Computed values

Th(SO4)(TeO3) [P21/c]
functional: r²SCAN
energy of formation: -2.23 eV/atom

hexagonal ZrMoN<sub>2</sub> [No. 174]
functional: LDA
remark: doubtful: it includes the strain energy of another functional's geometry
energy of formation: -1.41 eV/atom

tetragonal Lu<sub>3</sub>PdNi<sub>2</sub> [No. 123]
functional: MACE-MPA-0 (machine-learned potential)
energy of formation: -0.65 eV/atom

monoclinic EuO<sub>2</sub> [No. 12]
functional: r²SCAN
energy of formation: -2.65 eV/atom